Calculated properties

Q: What does DFT-r2SCAN give for CuLa$_2$O$_6$Zn (R$\bar{3}$, #148) (remark: metallic, and in good metals electrons carry most of the heat)?
A: The compressional wave velocity is 5.76 km/s, the shear wave velocity is 2.73 km/s, the average sound velocity is 3.07 km/s, the Debye temperature θ$_D$ is 402 K and the minimum lattice thermal conductivity is 1.2 W m-1 K-1.